Simulation summary

Li3USn2Se6 (C2/m)
functional: DFT-r2SCAN
largest spin moment within a sphere: 1.41 μB

Cs2NiVS4 (C2/c)
functional: r2SCAN+rVV10
largest spin moment within a sphere: 0.81 μB